We ran the study of a defect (r2SCAN, along one configuration coordinate) on a phosphorus substitutional on sulfur (PS) in Ga₂Cd₂S₅ (C2) and found that its room-temperature width of the acceptor's emission band is 0.40 eV and its defect's Huang-Rhys factor is 25.1.